DFT results

[r2SCAN with HSE06 band edges] ordered Mg0.5Zn0.5Se0.5S0.5 (R3m), Al_Zn, growth conditions most conducive to defect formation: formation energy with Fermi level at valence band top (charge +1) = -1.92 eV, formation energy with Fermi level at valence band top (charge 0) = 1.06 eV, formation energy with Fermi level at valence band top (charge -1) = 4.60 eV
[r2SCAN+rVV10] NbPS6 (I4_1/acd): nearest neighbours (P–S) = 2.03 Å, nearest neighbours (S–S) = 2.03 Å, nearest neighbours (Nb–S) = 2.47 Å